Simulation summary

According to BLYP, tetragonal HfSiS4 in No. 141 has a hole effective mass mh* harmonically averaged over directions of 1.010 m₀.

According to DFT (PBE), Co5Ru6Ga9 in R-3m has a mean atomic volume of 13 Å³/atom.

According to optB88-vdW, a nanosheet of orthorhombic SnSe in No. 62 (2 layers) (remark: doubtful) has a cleaving energy of 0.5 J m⁻².

According to HSEsol, tetragonal PdRb2Br5 in No. 123 has a theoretical VBM–CBM gap of 1.0 eV.